At the PBEsol level, orthorhombic Bi₂S₂Se (Immm) shows a formation energy from the elements of -0.32 eV/atom. According to r²SCAN+rVV10, C17H12Mn2O5 (Pmn21) has a formation energy from the elements of -0.25 eV/atom. At the r2SCAN level, monoclinic Ca₃La₃Pd₂PtRh₃ (C2) shows a formation energy from the elements of -0.76 eV/atom. At the r²SCAN+rVV10 level, C13H10CuN2O6 (P-1) shows a formation energy from the elements of -0.38 eV/atom. At the r²SCAN+rVV10 level, tetragonal Br₂CsISn (P4/mmm) shows a formation energy from the elements of -1.24 eV/atom. At the r2SCAN level, Y4Rh7As6 (Im-3m) shows a formation energy from the elements of -1.10 eV/atom.